Calculations on CdAlSbS [R3m] with HSE06 with spin–orbit coupling yield an a-axis electrical conductivity per relaxation time σ/τ of the undoped material at 600 K of 0.00086 ×10¹⁸ per Ω m s, an a-axis electrical conductivity per relaxation time σ/τ of the undoped material at 900 K of 0.023 ×10¹⁸ per Ω m s, a c-axis electrical conductivity per relaxation time σ/τ of the undoped material at 600 K of 0.00067 ×10¹⁸ per Ω m s and a c-axis electrical conductivity per relaxation time σ/τ of the undoped material at 900 K of 0.019 ×10¹⁸ per Ω m s.

Calculations on ordered PtSe0.25S0.75 [No. 115] with r2SCAN with spin–orbit coupling (remark: The undoped crystal's own electrons and holes change the coefficient by 10 μV/K or more up to 10¹⁸ per cm³ at 600 K and up to 10¹⁹ at 900 K, and the second set's often at heavier doping and lower temperature too. Those values hang on the gap, and on giving electrons and holes the same relaxation time. r2SCAN usually makes a gap too narrow. HSE06 gives these bands a gap of 1.44 eV) yield an a-axis electrical conductivity per relaxation time σ/τ of the undoped material at room temperature of 8e-05 ×10¹⁸ per Ω m s, an a-axis electrical conductivity per relaxation time σ/τ of the undoped material at 600 K of 0.039 ×10¹⁸ per Ω m s, an a-axis electrical conductivity per relaxation time σ/τ of the undoped material at 900 K of 0.45 ×10¹⁸ per Ω m s, a c-axis electrical conductivity per relaxation time σ/τ of the undoped material at room temperature of 3.1e-05 ×10¹⁸ per Ω m s, a c-axis electrical conductivity per relaxation time σ/τ of the undoped material at 600 K of 0.020 ×10¹⁸ per Ω m s and a c-axis electrical conductivity per relaxation time σ/τ of the undoped material at 900 K of 0.27 ×10¹⁸ per Ω m s.

With r2SCAN with spin–orbit coupling, we obtain for Ba2GeTe2Se2 [No. 11] (remark: The undoped crystal's own electrons and holes change the coefficient by 10 μV/K or more up to 10¹⁸ per cm³ at 900 K, and the second set's often at heavier doping and lower temperature too. Those values hang on the gap, and on giving electrons and holes the same relaxation time. r2SCAN usually makes a gap too narrow. HSE06 gives these bands a gap of 1.42 eV) a conductivity-to-relaxation-time ratio (undoped, most conductive direction, 600 K) of 0.00039 ×10¹⁸ per Ω m s, a conductivity-to-relaxation-time ratio (undoped, most conductive direction, 900 K) of 0.018 ×10¹⁸ per Ω m s, a second-highest principal conductivity over scattering time at 600 K without doping of 0.00039 ×10¹⁸ per Ω m s, a second-highest principal conductivity over scattering time at 900 K without doping of 0.017 ×10¹⁸ per Ω m s, a relaxation-time-normalized conductivity at 600 K (undoped, third-highest principal value) of 9e-05 ×10¹⁸ per Ω m s and a relaxation-time-normalized conductivity at 900 K (undoped, third-highest principal value) of 0.0040 ×10¹⁸ per Ω m s.

Calculations on K2PtTe2 [Immm] with r2SCAN with spin–orbit coupling (remark: The undoped crystal's own electrons and holes change the coefficient by 10 μV/K or more up to 10¹⁹ per cm³ at 900 K, and the second set's often at heavier doping and lower temperature too. Those values, of which some even have their sign reversed, hang on the gap, and on giving electrons and holes the same relaxation time. r2SCAN usually makes a gap too narrow. HSE06 gives these bands a gap of 1.39 eV) yield an a-axis electrical conductivity per relaxation time σ/τ of the undoped material at 600 K of 0.0029 ×10¹⁸ per Ω m s, an a-axis electrical conductivity per relaxation time σ/τ of the undoped material at 900 K of 0.13 ×10¹⁸ per Ω m s, an intrinsic σ/τ along b at 600 K of 0.0021 ×10¹⁸ per Ω m s, an intrinsic σ/τ along b at 900 K of 0.090 ×10¹⁸ per Ω m s, a c-axis electrical conductivity per relaxation time σ/τ of the undoped material at 600 K of 8e-05 ×10¹⁸ per Ω m s and a c-axis electrical conductivity per relaxation time σ/τ of the undoped material at 900 K of 0.0025 ×10¹⁸ per Ω m s.

With HSE06 with spin–orbit coupling, we obtain for TlNbOBr4 [No. 5] a σ/τ at zero doping and T = 900 K of 0.00020 ×10¹⁸ per Ω m s.

With HSE06 with spin–orbit coupling, we obtain for Bi6GeSe10 [No. 166] a σ/τ at zero doping and T = 300 K of 0.018 ×10¹⁸ per Ω m s, a σ/τ at zero doping and T = 600 K of 0.28 ×10¹⁸ per Ω m s and a σ/τ at zero doping and T = 900 K of 1.0 ×10¹⁸ per Ω m s.

Calculations on Na3As [No. 194] with HSE06 with spin–orbit coupling yield an a-axis electrical conductivity per relaxation time σ/τ of the undoped material at 600 K of 0.0087 ×10¹⁸ per Ω m s, an a-axis electrical conductivity per relaxation time σ/τ of the undoped material at 900 K of 0.14 ×10¹⁸ per Ω m s, a c-axis electrical conductivity per relaxation time σ/τ of the undoped material at 600 K of 0.0082 ×10¹⁸ per Ω m s and a c-axis electrical conductivity per relaxation time σ/τ of the undoped material at 900 K of 0.14 ×10¹⁸ per Ω m s.

Calculations on Li4Ba3Sn8 [No. 12] with HSE06 with spin–orbit coupling yield a σ/τ at zero doping and T = 300 K of 47 ×10¹⁸ per Ω m s, a σ/τ at zero doping and T = 600 K of 48 ×10¹⁸ per Ω m s and a σ/τ at zero doping and T = 900 K of 51 ×10¹⁸ per Ω m s.

Calculations on ordered Cd0.5Zn0.5GeAs2 [No. 82] with r2SCAN with spin–orbit coupling (remark: The undoped crystal's own electrons and holes change the coefficient by 10 μV/K or more up to 10¹⁹ per cm³ at 600 K and up to 10¹⁹ at 900 K, and the second set's often at heavier doping and lower temperature too. Those values, of which some even have their sign reversed, hang on the gap, and on giving electrons and holes the same relaxation time. r2SCAN usually makes a gap too narrow. HSE06 gives these bands a gap of 0.69 eV) yield a σ/τ at zero doping and T = 300 K of 0.0068 ×10¹⁸ per Ω m s, a σ/τ at zero doping and T = 600 K of 0.20 ×10¹⁸ per Ω m s and a σ/τ at zero doping and T = 900 K of 0.75 ×10¹⁸ per Ω m s.

Calculations on Ga2Se5 [No. 87] with r2SCAN with spin–orbit coupling yield an a-axis electrical conductivity per relaxation time σ/τ of the undoped material at 900 K of 0.00028 ×10¹⁸ per Ω m s and a c-axis electrical conductivity per relaxation time σ/τ of the undoped material at 900 K of 0.00012 ×10¹⁸ per Ω m s.

Calculations on Sr5Ge3 [No. 140] with HSE06 with spin–orbit coupling yield an a-axis electrical conductivity per relaxation time σ/τ of the undoped material at room temperature of 13 ×10¹⁸ per Ω m s, an a-axis electrical conductivity per relaxation time σ/τ of the undoped material at 600 K of 16 ×10¹⁸ per Ω m s, an a-axis electrical conductivity per relaxation time σ/τ of the undoped material at 900 K of 22 ×10¹⁸ per Ω m s, a c-axis electrical conductivity per relaxation time σ/τ of the undoped material at room temperature of 8.4 ×10¹⁸ per Ω m s, a c-axis electrical conductivity per relaxation time σ/τ of the undoped material at 600 K of 9.9 ×10¹⁸ per Ω m s and a c-axis electrical conductivity per relaxation time σ/τ of the undoped material at 900 K of 12 ×10¹⁸ per Ω m s.

Calculations on BaAs3 [No. 12] with r2SCAN with spin–orbit coupling (remark: The undoped crystal's own electrons and holes change the coefficient by 10 μV/K or more up to 10²⁰ per cm³ at 300 K, up to 10²⁰ at 600 K and up to 10²⁰ at 900 K, and the second set's often at heavier doping and lower temperature too. Those values, of which some even have their sign reversed, hang on the overlap, and on giving electrons and holes the same relaxation time. r2SCAN can close a real gap) yield a conductivity-to-relaxation-time ratio (undoped, most conductive direction, 300 K) of 27 ×10¹⁸ per Ω m s, a conductivity-to-relaxation-time ratio (undoped, most conductive direction, 600 K) of 33 ×10¹⁸ per Ω m s, a conductivity-to-relaxation-time ratio (undoped, most conductive direction, 900 K) of 42 ×10¹⁸ per Ω m s, a second-highest principal conductivity over scattering time at room temperature without doping of 10 ×10¹⁸ per Ω m s, a second-highest principal conductivity over scattering time at 600 K without doping of 13 ×10¹⁸ per Ω m s and a second-highest principal conductivity over scattering time at 900 K without doping of 16 ×10¹⁸ per Ω m s.

Calculations on Cd4TeSe3 [Pmm2] with HSE06 with spin–orbit coupling yield an a-axis electrical conductivity per relaxation time σ/τ of the undoped material at 600 K of 5.2e-05 ×10¹⁸ per Ω m s, an a-axis electrical conductivity per relaxation time σ/τ of the undoped material at 900 K of 0.0041 ×10¹⁸ per Ω m s, an intrinsic σ/τ along b at 600 K of 3.7e-05 ×10¹⁸ per Ω m s, an intrinsic σ/τ along b at 900 K of 0.0030 ×10¹⁸ per Ω m s, a c-axis electrical conductivity per relaxation time σ/τ of the undoped material at 600 K of 4e-05 ×10¹⁸ per Ω m s and a c-axis electrical conductivity per relaxation time σ/τ of the undoped material at 900 K of 0.0033 ×10¹⁸ per Ω m s.

With r2SCAN with spin–orbit coupling, we obtain for K2Ag4S3 [C2/m] (remark: The undoped crystal's own electrons and holes change the coefficient by 10 μV/K or more up to 10¹⁹ per cm³ at 600 K and up to 10¹⁹ at 900 K, and the second set's often at heavier doping and lower temperature too. Those values hang on the gap, and on giving electrons and holes the same relaxation time. r2SCAN usually makes a gap too narrow. HSE06 gives these bands a gap of 0.88 eV) a σ/τ at zero doping and T = 300 K of 0.0011 ×10¹⁸ per Ω m s, a σ/τ at zero doping and T = 600 K of 0.10 ×10¹⁸ per Ω m s and a σ/τ at zero doping and T = 900 K of 0.57 ×10¹⁸ per Ω m s.

Calculations on NbIrSi [No. 62] with r2SCAN with spin–orbit coupling (remark: The undoped crystal's own electrons and holes change the coefficient by 10 μV/K or more up to 10²¹ per cm³ at 300 K, up to 10²¹ at 600 K and up to 10²¹ at 900 K, and the second set's often at heavier doping and lower temperature too. Those values, of which some even have their sign reversed, hang on the overlap, and on giving electrons and holes the same relaxation time. HSE06 gives these bands no gap) yield an a-axis electrical conductivity per relaxation time σ/τ of the undoped material at room temperature of 62 ×10¹⁸ per Ω m s, an a-axis electrical conductivity per relaxation time σ/τ of the undoped material at 600 K of 59 ×10¹⁸ per Ω m s, an a-axis electrical conductivity per relaxation time σ/τ of the undoped material at 900 K of 59 ×10¹⁸ per Ω m s, an intrinsic σ/τ along b at room temperature of 74 ×10¹⁸ per Ω m s, an intrinsic σ/τ along b at 600 K of 75 ×10¹⁸ per Ω m s and an intrinsic σ/τ along b at 900 K of 79 ×10¹⁸ per Ω m s.

With r2SCAN with spin–orbit coupling, we obtain for PdP2 [No. 15] (remark: The undoped crystal's own electrons and holes change the coefficient by 10 μV/K or more up to 10¹⁸ per cm³ at 600 K and up to 10¹⁹ at 900 K, and the second set's often at heavier doping and lower temperature too. Those values, of which some even have their sign reversed, hang on the gap, and on giving electrons and holes the same relaxation time. r2SCAN usually makes a gap too narrow. HSE06 gives these bands a gap of 0.99 eV) a conductivity-to-relaxation-time ratio (undoped, most conductive direction, 300 K) of 0.00023 ×10¹⁸ per Ω m s, a conductivity-to-relaxation-time ratio (undoped, most conductive direction, 600 K) of 0.13 ×10¹⁸ per Ω m s, a conductivity-to-relaxation-time ratio (undoped, most conductive direction, 900 K) of 1.3 ×10¹⁸ per Ω m s, a second-highest principal conductivity over scattering time at room temperature without doping of 0.00010 ×10¹⁸ per Ω m s, a second-highest principal conductivity over scattering time at 600 K without doping of 0.067 ×10¹⁸ per Ω m s and a second-highest principal conductivity over scattering time at 900 K without doping of 0.79 ×10¹⁸ per Ω m s.

Calculations on Ca3Cu2Zn2P4 [No. 164] with HSE06 with spin–orbit coupling yield an a-axis electrical conductivity per relaxation time σ/τ of the undoped material at 600 K of 0.024 ×10¹⁸ per Ω m s, an a-axis electrical conductivity per relaxation time σ/τ of the undoped material at 900 K of 0.36 ×10¹⁸ per Ω m s, a c-axis electrical conductivity per relaxation time σ/τ of the undoped material at 600 K of 0.0045 ×10¹⁸ per Ω m s and a c-axis electrical conductivity per relaxation time σ/τ of the undoped material at 900 K of 0.054 ×10¹⁸ per Ω m s.

Calculations on Li2BaSi [No. 59] with HSE06 with spin–orbit coupling yield an a-axis electrical conductivity per relaxation time σ/τ of the undoped material at room temperature of 10 ×10¹⁸ per Ω m s, an a-axis electrical conductivity per relaxation time σ/τ of the undoped material at 600 K of 15 ×10¹⁸ per Ω m s, an a-axis electrical conductivity per relaxation time σ/τ of the undoped material at 900 K of 20 ×10¹⁸ per Ω m s, an intrinsic σ/τ along b at room temperature of 3.9 ×10¹⁸ per Ω m s, an intrinsic σ/τ along b at 600 K of 5.9 ×10¹⁸ per Ω m s and an intrinsic σ/τ along b at 900 K of 8.1 ×10¹⁸ per Ω m s.

With HSE06 with spin–orbit coupling, we obtain for Al2SiTe [No. 122] an a-axis electrical conductivity per relaxation time σ/τ of the undoped material at 900 K of 0.0012 ×10¹⁸ per Ω m s and a c-axis electrical conductivity per relaxation time σ/τ of the undoped material at 900 K of 0.00075 ×10¹⁸ per Ω m s.

With r2SCAN with spin–orbit coupling, we obtain for Cu4HfTe4 [No. 121] (remark: The undoped crystal's own electrons and holes change the coefficient by 10 μV/K or more up to 10¹⁸ per cm³ at 900 K, and the second set's often at heavier doping and lower temperature too. Those values hang on the gap, and on giving electrons and holes the same relaxation time. r2SCAN usually makes a gap too narrow. HSE06 gives these bands a gap of 1.88 eV) a σ/τ at zero doping and T = 900 K of 0.0033 ×10¹⁸ per Ω m s.

Calculations on antifluorite Mg2C with HSE06 with spin–orbit coupling yield a σ/τ at zero doping and T = 900 K of 0.0045 ×10¹⁸ per Ω m s.

Calculations on CaCuSb [No. 194] with r2SCAN with spin–orbit coupling (remark: The undoped crystal's own electrons and holes change the coefficient by 10 μV/K or more up to 10¹⁹ per cm³ at 300 K, up to 10²⁰ at 600 K and up to 10²⁰ at 900 K, and the second set's often at heavier doping and lower temperature too. Those values, of which some even have their sign reversed, hang on the overlap, and on giving electrons and holes the same relaxation time. r2SCAN can close a real gap. HSE06 gives these bands a gap of 0.11 eV) yield an a-axis electrical conductivity per relaxation time σ/τ of the undoped material at room temperature of 7.8 ×10¹⁸ per Ω m s, an a-axis electrical conductivity per relaxation time σ/τ of the undoped material at 600 K of 13 ×10¹⁸ per Ω m s, an a-axis electrical conductivity per relaxation time σ/τ of the undoped material at 900 K of 20 ×10¹⁸ per Ω m s, a c-axis electrical conductivity per relaxation time σ/τ of the undoped material at room temperature of 2.1 ×10¹⁸ per Ω m s, a c-axis electrical conductivity per relaxation time σ/τ of the undoped material at 600 K of 3.8 ×10¹⁸ per Ω m s and a c-axis electrical conductivity per relaxation time σ/τ of the undoped material at 900 K of 6.3 ×10¹⁸ per Ω m s.

Calculations on Cu2HgSiTe2S2 [No. 5] with r2SCAN with spin–orbit coupling (remark: The undoped crystal's own electrons and holes change the coefficient by 10 μV/K or more up to 10¹⁸ per cm³ at 600 K and up to 10¹⁹ at 900 K, and the second set's often at heavier doping and lower temperature too. Those values, of which some even have their sign reversed, hang on the gap, and on giving electrons and holes the same relaxation time. r2SCAN usually makes a gap too narrow. HSE06 gives these bands a gap of 0.96 eV) yield a conductivity-to-relaxation-time ratio (undoped, most conductive direction, 300 K) of 0.0013 ×10¹⁸ per Ω m s, a conductivity-to-relaxation-time ratio (undoped, most conductive direction, 600 K) of 0.11 ×10¹⁸ per Ω m s, a conductivity-to-relaxation-time ratio (undoped, most conductive direction, 900 K) of 0.72 ×10¹⁸ per Ω m s, a second-highest principal conductivity over scattering time at room temperature without doping of 0.00092 ×10¹⁸ per Ω m s, a second-highest principal conductivity over scattering time at 600 K without doping of 0.096 ×10¹⁸ per Ω m s and a second-highest principal conductivity over scattering time at 900 K without doping of 0.70 ×10¹⁸ per Ω m s.

Calculations on HgCd2Te3 [No. 9] with r2SCAN with spin–orbit coupling (remark: The undoped crystal's own electrons and holes change the coefficient by 10 μV/K or more up to 10¹⁸ per cm³ at 600 K and up to 10¹⁹ at 900 K, and the second set's often at heavier doping and lower temperature too. Those values, of which some even have their sign reversed, hang on the gap, and on giving electrons and holes the same relaxation time. r2SCAN usually makes a gap too narrow. HSE06 gives these bands a gap of 0.72 eV) yield a conductivity-to-relaxation-time ratio (undoped, most conductive direction, 300 K) of 0.00069 ×10¹⁸ per Ω m s, a conductivity-to-relaxation-time ratio (undoped, most conductive direction, 600 K) of 0.072 ×10¹⁸ per Ω m s, a conductivity-to-relaxation-time ratio (undoped, most conductive direction, 900 K) of 0.41 ×10¹⁸ per Ω m s, a second-highest principal conductivity over scattering time at room temperature without doping of 0.00068 ×10¹⁸ per Ω m s, a second-highest principal conductivity over scattering time at 600 K without doping of 0.071 ×10¹⁸ per Ω m s and a second-highest principal conductivity over scattering time at 900 K without doping of 0.40 ×10¹⁸ per Ω m s.